Computed values

Calculations on a randomly mixed alloy of BaNb₀.₅Ti₀.₅O₃ [Pm3̄m] with r²SCAN yield a formation energy from the elements of -3.27 eV atom⁻¹.